cubic RuGe(100) on a hexagonal BaNiO₃(11-20) substrate
functional: r2SCAN+rVV10 with HSE06 band edges
valence offset (film less substrate): 2.51 eV
conduction offset (film less substrate): -0.14 eV

loellingite FeAs₂(010) on an olivine-type Ca₂GeO₄(010) substrate
functional: r2SCAN+rVV10 with HSE06 band edges
valence offset (film less substrate): 2.01 eV
conduction offset (film less substrate): -2.12 eV

Pca21 Bi2MoO6(100) on F-43m ZnSe(110)
functional: r2SCAN+rVV10 with HSE06 band edges
valence offset (film less substrate): -1.81 eV
conduction offset (film less substrate): -1.11 eV

C2/c Y2SiO5(20-1) on P3121 BeF2(10-11)
functional: r2SCAN+rVV10 with HSE06 band edges
valence offset (film less substrate): 3.42 eV
conduction offset (film less substrate): -1.08 eV

tetragonal PtS(101) on a cubic BP(110) substrate
functional: r2SCAN+rVV10 with HSE06 band edges
valence offset (film less substrate): 0.31 eV
conduction offset (film less substrate): -0.08 eV

cubic GaAs(110) on a tetragonal Ba₂ZnN₂(001) substrate
functional: r2SCAN+rVV10 with HSE06 band edges
valence offset (film less substrate): -0.758 eV
conduction offset (film less substrate): -0.636 eV

cubic Ge(110) on a tetragonal AlGaAs₂(100) [zincblende (110)] substrate
functional: r2SCAN+rVV10 with HSE06 band edges
remark: not checked against measurements
valence offset (film less substrate): 0.97 eV
conduction offset (film less substrate): -0.11 eV

P-3m1 Pr2O3(01-11) on P63/mmc MoSe2(0001), fit 2
functional: r2SCAN+rVV10 with HSE06 band edges
remark: 4f levels left out
valence offset (film less substrate): -1.19 eV
conduction offset (film less substrate): 2.60 eV

cubic CdS(110) on a tetragonal AgInSe₂(110) substrate
functional: HSE06
remark: not checked against measurements
valence offset (film less substrate): -0.97 eV
conduction offset (film less substrate): 0.24 eV

orthorhombic Na₂S₅(110) on a cubic InP(110) substrate
functional: r2SCAN+rVV10 with HSE06 band edges
valence offset (film less substrate): -0.49 eV
conduction offset (film less substrate): 0.91 eV

cubic AlP(111)A on a cubic AlAs(111)B substrate, lattice match 4
functional: r2SCAN+rVV10 with dielectric-dependent hybrid r2SCAN band edges
remark: not checked against measurements
valence offset (film less substrate): -0.71 eV
conduction offset (film less substrate): -0.40 eV

zircon-type HfSiO₄(110) on a cubic SrS(100) substrate
functional: r2SCAN+rVV10 with HSE06 band edges
valence offset (film less substrate): -3.02 eV
conduction offset (film less substrate): 0.853 eV